Calculated properties

Formula  Space group  Method  Remark  Magnetic moment [μB per formula unit]
Ba2SrPuO6  P21/c, No. 14  r²SCAN  -  0.00
PdCo2  P-3m1, No. 164  PBEsol  -  3.69
1T-VCl2  P-3m1, No. 164  r2SCAN+rVV10  -  0.00
La3Bi2Te  C2/m, No. 12  r²SCAN  -  0.00
G-phase Ti6Co16Si7  -  r²SCAN  -  0.00
2H-VTe2  -  rVV10  other calculations of this phase find no net moment  0.94
MgIrGa3  Pm-3m  r²SCAN  -  0.00
Ag2ZnNiF7  Imma, No. 74  PBE+U  -  0.00
MnCo3Ga4  P4/mmm  r²SCAN  -  2.13
NaSnSb  P63mc, No. 186  HSE06  -  0.00
InCr2Ti3N4  P63/mmc, No. 194  r²SCAN  -  0.00
Fe2Rh8PtAuGa4  I4/mmm, No. 139  HSE12s  doubtful: it relaxed to a cell whose proportions differ from the given one's by over 8%; another spin order may be lower  13.01
ThSbTe  P4/nmm, No. 129  r²SCAN  -  0.00
Ag4Br2Cl5  P-1, No. 2  r2SCAN+rVV10  -  0.00
Pd3CdB  Pm-3m, No. 221  r²SCAN  -  0.00
defect chalcopyrite HgGa2Se4  -  optB86b-vdW  -  0.00
Eu2GaAl  R3m, No. 160  optB86b-vdW+U  another spin order may be lower  15.15
AgCrO2  C2/m, No. 12  PBE+U  -  0.00
Na2ZnO2  P21/c, No. 14  r²SCAN  -  0.00
ScTi5Co6  Immm, No. 71  PBEsol  -  3.50
YbZrO3  R-3, No. 148  r²SCAN  -  0.00
Sr7Cu8MnO16  I-4m2, No. 119  r2SCAN+U  the magnetic order is undecided  5.00
Y2Mn2FeCoGe4  C222, No. 21  TM  another spin order may be lower  8.44
Sr4Cr6TeO16  C2  PBE+U  -  0.00
K4GeO4  C2/c  PBE  -  0.00
GeSiS4  I-4  r2SCAN+rVV10  -  0.00
Pb2MnSb6O18  R3m, No. 160  r²SCAN  another spin order may be lower  5.00
Sm4Mg3Al  R-3m, No. 166  r²SCAN  4f moments left out  0.00
Bi2MnTe4  R-3m, No. 166  LDA  in its own antiferromagnetic order  0.00
CoPd7  Fm-3m, No. 225  HSE06  doubtful  4.88
Sr8MgZn2  C2/m, No. 12  r²SCAN  -  0.00
AlGeS  R-3m, No. 166  r²SCAN  -  0.00